First-principles data

At the r²SCAN+U level, tetragonal FeScTaO$_5$ (iron scandium tantalum oxide) (P4/nmm, no. 129) shows a magnetic moment of 0.00 μB per formula unit. According to r²SCAN+U, NaV3O5(PO4)2 (Pna21) has a net moment of 0.00 μB/formula unit. According to DFT-r2SCAN, tetragonal PuIr$_2$Si$_2$ (plutonium iridium silicide) (P4/nmm, no. 129) has a magnetic moment of 0.00 μB/formula unit. According to DFT-r2SCAN, cubic V-Ir-Be compound V$_3$IrBe$_4$ (Im$\bar{3}$m, no. 229) has a net magnetic moment of 0.76 μB/formula unit. According to vdW-DF-C09, tetragonal Cs$_2$VF$_4$ (cesium vanadium fluoride) (I4/mmm, no. 139) (remark: not the ground state) has a total magnetic moment per formula unit of 3.00 μB. According to DFT-PBEsol, tetragonal Mn-Fe-Ni compound MnFeNi$_6$ (P4/mmm, no. 123) has a net moment of 9.61 μB/formula unit. According to DFT-PBE, orthorhombic chromium vanadate (Cmmm, no. 65) has a magnetic moment per formula unit of 3.00 μB. At the DFT-HSE06 level, triclinic Ga$_3$ZnON$_3$ (P1, no. 1) shows a net magnetic moment of 0.00 μB/formula unit.